Ga(NH2)F2(011) surface (space group P2_12_12_1, No. 19), against: InP
functional: band alignment (HSE06, as a correction to r²SCAN+rVV10)
remark: about 0.4 eV less on a face of like energy
barrier for holes from InP by HSE06 at the most stable face: 4.43 eV